{"compound": "Ce₃LiNa₄S₈", "space_group": "R3̄m", "method": "DFT-r2SCAN", "mean Bader atomic volume of sodium [Å³]": 9.5, "mean Bader atomic volume of lithium [Å³]": 4.2, "mean Bader atomic volume of cerium [Å³]": 18.8, "mean Bader atomic volume of sulfur [Å³]": 34.1}
{"compound": "Pt6ZnAl", "space_group": "P4/mmm", "system": "(112) surface", "method": "DFT-r2SCAN", "electron work function [eV]": 5.2}
{"compound": "Mg₂CaS₃", "space_group": "P3̄m1", "method": "DFT-PBEsol", "atomic volume [Å3/atom]": 19}
{"compound": "Rb3K2BaBr6", "space_group": "C2/m", "method": "r2SCAN+rVV10", "color coordinate L*": 19, "CIELAB a* (+ red, − green)": -2, "color parameter b*": -9, "metric chroma C*_ab": 9}
{"compound": "HfMnZn2", "space_group": "R-3m", "method": "DFT-r2SCAN", "ΔE_f [eV atom⁻¹]": -0.2}
{"compound": "Ni₁₂Hf₂P₇", "space_group": "P6̄", "method": "DFT-r2SCAN", "magnetization M [μB per atom]": 0.0}
{"compound": "MgRh2Sn2", "space_group": "P4/mbm", "method": "DFT-r2SCAN", "mean Bader atomic volume of magnesium [Å³]": 6.7, "mean Bader atomic volume of rhodium [Å³]": 21.3, "mean Bader atomic volume of tin [Å³]": 20.3}
{"compound": "Zr₂BaLiF₁₁", "space_group": "I4/m", "method": "DFT-r2SCAN", "effective mass of conduction electrons within the a–b plane [m₀]": 33}
{"compound": "VTiRbS₄", "space_group": "Cm", "method": "r2SCAN shifted to the HSE06 gap", "calculated E_onset − E_g [eV]": 0.01, "photon energy at which the direct absorption coefficient reaches 10 μm⁻¹ [eV]": 1.16, "α at 589 nm (direct transitions only) [per μm]": 29, "limiting efficiency of a 0.5-micrometre-thick solar cell based on the direct absorption spectrum [%]": 33.1}
{"compound": "Ba₂CaB₂O₆", "space_group": "C2/m", "system": "point defect Vac_O, on the 8j site with fractional coordinates 0.02, 0.28, 0.27", "method": "DD-RSH-CAM", "(+2/+1) defect level above the top of the valence band [eV]": 4.17, "(+2/+1) defect level below the bottom of the conduction band [eV]": 3.64, "(+1/0) defect level above the top of the valence band [eV]": 4.84, "(+1/0) defect level below the bottom of the conduction band [eV]": 2.98, "(0/−1) defect level above the top of the valence band [eV]": 7.00, "(0/−1) defect level below the bottom of the conduction band [eV]": 0.82}
{"compound": "Sn₂TeS", "space_group": "Pmc2₁", "method": "r2SCAN + spin-orbit coupling", "valence-band spin-splitting energy [meV]": 10, "valence-band spin-splitting coefficient α [eV Å]": 0.35, "magnitude of the conduction-band spin splitting [meV]": 14, "conduction-band spin-splitting coefficient α [eV Å]": 0.46}
{"compound": "orthorhombic gadolinium orthoferrite", "method": "PBE+D3", "remark": "of the electrons alone, at long wavelengths", "refraction index": 3.48, "birefringence Δn": 0.188}
{"compound": "IrNiCaSi₂", "space_group": "I4̄m2", "method": "DFT-r2SCAN", "Ir–Si nearest-neighbor distance [Å]": 2.35, "Ni–Si nearest-neighbor distance [Å]": 2.35, "Ca–Si nearest-neighbor distance [Å]": 3.09}
{"compound": "non-crystalline SiO2-MgO-Ta2O5 (molar ratio 81:16.4:2.6)", "method": "a learned potential", "ρ [g/cm3]": 2.571, "atomic density (N) [atoms/nm³]": 68.273, "mean coordination number (CN) of cations": 4.128}
{"compound": "Pd₈MnTe₂", "space_group": "C2/m", "method": "DFT-r2SCAN", "mean Bader atomic volume of manganese [Å³]": 11.3, "mean Bader atomic volume of palladium [Å³]": 16.6, "mean Bader atomic volume of tellurium [Å³]": 20.4}
{"compound": "LaRh6Si3Sb", "space_group": "P-6m2", "method": "DFT-r2SCAN", "PDOS(E_F) of lanthanum 5d orbitals per eV per atom of La": 0.49, "PDOS(E_F) of lanthanum 4f orbitals per eV per atom of La": 0.059, "PDOS(E_F) of rhodium 4d orbitals per eV per atom of Rh": 0.45, "PDOS(E_F) of silicon 3p orbitals per eV per atom of Si": 0.23, "PDOS(E_F) of antimony 5s orbitals per eV per atom of Sb": 0.066, "PDOS(E_F) of antimony 5p orbitals per eV per atom of Sb": 0.18}
{"compound": "MgMnP2O7", "space_group": "P-1", "method": "DFT-HSE06", "calculated minimum direct energy gap [eV]": 5.68}
{"compound": "Ni₁₅ZrSi₄", "space_group": "P4/mmm", "method": "DFT-r2SCAN", "calculated energy gap [eV]": 0.0}
{"compound": "C₁₁H₈ClN₅O₇", "space_group": "P1̄", "method": "r2SCAN+rVV10 shifted to the HSE06 gap", "calculated E_onset − E_g [eV]": 0.44, "photon energy at which the direct absorption coefficient reaches 10 μm⁻¹ [eV]": 2.99, "α at 589 nm (direct transitions only) [per μm]": 0.00, "limiting efficiency of a 0.5-micrometre-thick solar cell based on the direct absorption spectrum [%]": 7.1}
{"compound": "Sr2ZnP2", "space_group": "Cmc21", "system": "Zn vacancy, in the growth that favours it most", "method": "r2SCAN+rVV10 with HSE06 band edges", "formation energy (charge +4, Fermi level at VBM) [eV]": 2.02, "formation energy (charge +3, Fermi level at VBM) [eV]": 1.69, "formation energy (charge +2, Fermi level at VBM) [eV]": 1.62, "formation energy (charge +1, Fermi level at VBM) [eV]": 1.99, "formation energy (charge -2, Fermi level at VBM) [eV]": 2.37}
{"compound": "α-Ti", "space_group": "P63/mmc", "system": "(10-10) surface, ending in Ti over Ti", "method": "DFT-r2SCAN", "E_surf [J/m²]": 2.2, "measured": "Ti (P63/mmc): mean surface energy = 1.7 J/m²"}
{"compound": "Li2BeF4", "space_group": "R-3", "method": "DFT-r2SCAN", "electron DOS effective mass [m₀]": 0.76, "CB effective density of states at 300 K [cm^-3]": 1.7e+19, "energy separation between the two lowest conduction bands [eV]": 1.96, "m_h [m₀]": 15, "hole density-of-states effective mass [m₀]": 21, "effective density of states in the valence band at 300 K [cm^-3]": 2.5e+21}
{"compound": "Re3Ga", "space_group": "Fm-3m", "method": "DFT-PBEsol", "ΔE_f [eV atom⁻¹]": 0.2}
{"compound": "IrO₂(100) [P4₂/mnm]/MoO₃(100) [Pnma] junction", "method": "r2SCAN+rVV10", "remark": "this method failed a lab check: work of separation", "separation work [J/m²]": 1.49}
{"compound": "PtAl(110) [P2₁3]/TlF₃(101) [Pnma] junction", "method": "r2SCAN+rVV10", "shortest nearest-neighbor distance across the interface [Å]": 1.67, "interface dipole potential [eV]": -1.95}
{"compound": "Rh₂Sb", "space_group": "Pnma", "method": "PBEsol + spin-orbit coupling", "highest phonon energy ħω_max [meV]": 30}
{"compound": "FeNd₄OS₆", "space_group": "P6₃mc", "method": "r2SCAN shifted to the HSE06 gap", "remark": "4f levels left out", "calculated E_onset − E_g [eV]": 0.10, "photon energy at which the direct absorption coefficient reaches 10 μm⁻¹ [eV]": 2.74, "α at 589 nm (direct transitions only) [per μm]": 0.00, "limiting efficiency of a 0.5-micrometre-thick solar cell based on the direct absorption spectrum [%]": 6.5}
{"compound": "SrGaTaO5", "space_group": "C2/c", "method": "SevenNet-0 (machine-learned potential)", "ΔE_f [eV atom⁻¹]": -2.7}
{"compound": "Mn₄CaSrGe₄", "space_group": "Cmmm", "method": "HSEsol", "electronic DOS in a window of about ±0.2 eV centered on the Fermi energy [states/eV per atom]": 0.284, "spin polarization near the Fermi level [%]": -29.98, "max. atomic spin moment m_s [μ_B]": 4.250}
{"compound": "FeIr₃", "space_group": "Cmcm", "system": "(001) biaxial strain, ε = -1%", "method": "N12", "magnetization M [μB per atom]": 0.0}
{"compound": "NiNb₄Ge", "space_group": "P4/mcc", "method": "DFT-r2SCAN", "remark": "metallic, and in good metals electrons carry most of the heat", "B/G": 1.83, "compressional wave velocity [km/s]": 6.27, "transverse speed of sound [km/s]": 3.52, "mean sound velocity v_m [km/s]": 3.92, "T_Debye [K]": 460, "κ_min [W/m·K]": 1.2}
{"compound": "LaCo4B", "space_group": "P6/mmm", "method": "DFT-r2SCAN", "atomic volume [Å3/atom]": 13}